Within DFT-r2SCAN, MgZn2-type Tc2Sc is found to have a phonon-limited resistivity at 300 K along the best direction in r2SCAN of 74.25 μΩ cm, a ratio of the highest to the lowest resistivity by direction in r2SCAN of 1.37, a phonon-limited resistivity at 77 K by Ziman's formula in r2SCAN of 16.99 μΩ cm, a rise of the phonon-limited resistivity with temperature at 300 K in r2SCAN of 0.352 % per K, a Drude lifetime of the electrons at 300 K in r2SCAN of 2.7 fs and a plasma energy in r2SCAN of 4.44 eV.
Within DFT-r2SCAN, Pd2BaAs2 in #123 is found to have a phonon-limited resistivity at 300 K along the best direction in r2SCAN of 22.96 μΩ cm, a ratio of the highest to the lowest resistivity by direction in r2SCAN of 2.24, a phonon-limited resistivity at 77 K by Ziman's formula in r2SCAN of 5.71 μΩ cm, a rise of the phonon-limited resistivity with temperature at 300 K in r2SCAN of 0.347 % per K, a Drude lifetime of the electrons at 300 K in r2SCAN of 9.6 fs and a plasma energy in r2SCAN of 4.25 eV.